Calculated properties

Formula  Space group  Method  Result
nickel tantalum sulfide (NiTa2S6)  C2/m  r2SCAN meta-GGA  volume of the conventional unit cell (Z = 2) 361.8 Å³
Sr2OCl2  Cmmm  WC  volume of the conventional unit cell 229.3 Å³; number of atoms in the cell 10
Mo4AlS8  F-43m  GGA-PBEsol  volume of the conventional unit cell 902.5 Å³; number of atoms in the cell 52; volume per atom 17.36 Å³
intermetallic TaZrCrMo3  R3m  GGA-PBEsol  volume of the conventional unit cell (hexagonal axes) 295.7 Å³; number of formula units Z 3; volume per atom 16.43 Å³